Simulation summary

According to r²SCAN+rVV10 with HSE06 band edges, Si vacancy in Ag2CdSiTeSe3 (Cm) has a (2+/0) charge transition level above the VBM of 0.27 eV and a (2+/0) charge transition level below the CBM of 0.94 eV.
According to r2SCAN meta-GGA, Co3ZnGa2 (P4/mmm) (remark: metallic, and in good metals electrons carry most of the heat) has a B/G ratio of 1.66, a longitudinal speed of sound of 5.53 km/s, a transverse sound velocity of 3.20 km/s, an average speed of sound of 3.55 km/s, a T_Debye of 465 K and a minimum phonon thermal conductivity of 1.3 W/(m·K).